Calculated properties

Crystal & Symmetry & Case & Theory & Remark & Result \\
\hline
Sc4InAl3 & No. 51 & - & r2SCAN & - & field gradient Vzz (In) -10.5 ×10²¹ V/m²; field gradient's asymmetry (In) 0.50; quadrupole coupling size (In) 195 MHz; highest NQR line (In) 31.9 MHz \\
Y5NiIn2 & Pbam & - & r2SCAN & - & plasma frequency 1.82 eV; rms Fermi velocity 2.15 ×10⁵ m/s; resistivity times mean free path 34.5 ×10⁻¹⁶ Ω m²; lowest plasma frequency 1.65 eV; highest plasma frequency 1.92 eV; resistivity times mean free path along best axis 32.1 ×10⁻¹⁶ Ω m² \\
Cs2Np3O8(SeO3)2 & No. 2 & - & r2SCAN & - & electron density of states mass 11 m_e; effective density of conduction states at 300 K 8.6e+20 per cm³; distance to the next conduction band of its spin 0.00 eV; hole density of states mass 24 m_e; effective density of valence states at 300 K 3e+21 per cm³; distance to the next valence band of its spin 0.03 eV \\
(10-11)-oriented D019 Fe3Ga surface & - & terminated by 2 Fe over FeGa & r2SCAN & - & surface energy 2.1 J/m² \\
Cs2ZrSe3 & No. 63 & - & r2SCAN+rVV10 and r2SCAN & - & electron Frohlich coupling 3.10; electron polaron binding 55 meV; hole Frohlich coupling 3.18; hole polaron binding 55 meV; mean longitudinal polar phonon 18 meV \\
V2Se3 & C2/m & - & r2SCAN+rVV10 & - & formation energy -0.9 eV per atom \\
ZnCd2S2Se & Imm2 & - & PBEsol & - & lowest optical phonon at the zone centre (negative if imaginary) 47.60 cm⁻¹ \\
BaZnB2O5 & No. 5 & - & r2SCAN & without LO-TO splitting & highest zone-center phonon 1349 cm⁻¹ \\
PtTiTe2 & P21/c & - & r2SCAN+rVV10 & - & formation energy -0.7 eV per atom \\
Sr2Ca2As2O & No. 139 & - & r2SCAN+SOC & - & undoped Seebeck coefficient (900 K) -337 μV/K \\
BaBiO(AsO4) & No. 12 & - & r2SCAN & - & field gradient Vzz (Ba) -12.0 ×10²¹ V/m²; field gradient's asymmetry (Ba) 0.53; quadrupole coupling size (Ba) 68.4 MHz; highest NQR line (Ba) 35.8 MHz; field gradient Vzz (Bi) -85.0 ×10²¹ V/m²; field gradient's asymmetry (Bi) 0.64 \\
CsNpBr6 & No. 15 & - & r2SCAN+rVV10 & - & sizes of spin moments (with spin-orbit coupling, Np) 2.17 μB; net spin moment (with spin-orbit coupling) 1.91 μB per formula unit \\
TlOsF6 & No. 166 & - & r2SCAN & - & field gradient Vzz (Tl) 4.09 ×10²¹ V/m²; field gradient's asymmetry (Tl) 0.00; field gradient Vzz (F) 12.9 ×10²¹ V/m²; field gradient's asymmetry (F) 0.14 \\
Ba2EuReO6 & Fm-3m & - & r2SCAN & - & density 7.66 g/cm³ \\
zinc-blende ZnSe & - & nitrogen-for-selenium substitution, at the chemical potential limit most favorable to the defect & r2SCAN with HSE06 band edges & - & formation energy with Fermi level at valence band top (charge +1) 3.52 eV; formation energy with Fermi level at valence band top (charge 0) 2.79 eV; formation energy with Fermi level at valence band top (charge -1) 2.90 eV \\
CaLaPdGe2 & No. 12 & - & r2SCAN & - & elastic constant (C11) 93.2 GPa; elastic constant (C12) 55.8 GPa; elastic constant (C13) 40.2 GPa; elastic constant (C22) 120 GPa; elastic constant (C23) 61.1 GPa; elastic constant (C33) 112 GPa \\
CuMo3O10·H2O & Pnma & - & r2SCAN+U & - & mean Bader charge (Cu) 1.38 e; mean Bader charge (Mo) 2.85 e; mean Bader charge (O) -1.02 e; mean Bader charge (H) 0.64 e \\
Rh5Ge3 & Pbam & (130) surface & r2SCAN & - & surface energy 1.7 J/m² \\
Hf0.25Sc0.75Ge2 & No. 63 & random alloy & r2SCAN & - & mixing energy -11.5 meV/atom; interaction parameter -0.184 eV per shared site; density 6.80 g/cm³; volume above Vegard's law -0.3 % \\
cubic YZn(110)/orthorhombic Pd3B(010) stack & - & - & r2SCAN+rVV10 & - & work of separation 3.77 J/m²; shortest distance across 2.42 Å; contact potential -0.735 eV \\
Sc3SiSe2 & C2/c & - & r2SCAN & - & resistivity rise at 300 K 0.39 % per K; resistivity at 77 K 2.2 μΩ cm; resistivity of 8nm wire along best of three axes at 300 K 46 μΩ cm; current weighted mean free path at 300 K 11 nm; Drude lifetime at 300 K 17 fs; electronic thermal conductivity by Wiedemann Franz at 300 K 36 W/(m K) \\
YIn/In2AsP(001) metal-semiconductor junction & - & - & r2SCAN & - & interface energy -1.15 J/m² \\
B2 RhAl & No. 221 & - & PBEsol+DMFT & - & largest lasting moment of a d shell in the paramagnet 0.038 μB; largest instantaneous moment of a d shell 1.120 μB \\
LiSr3As2H & No. 62 & - & r2SCAN & - & electrons per atom (filled shells, As 4s) 1.8; band centre from the valence band top (filled shells, As 4s) -9.12 eV; electrons per atom (filled shells, As 4p) 5.0; band centre from the valence band top (filled shells, As 4p) -1.01 eV; electrons per atom (filled shells, H 1s) 1.6; band centre from the valence band top (filled shells, H 1s) -3.29 eV \\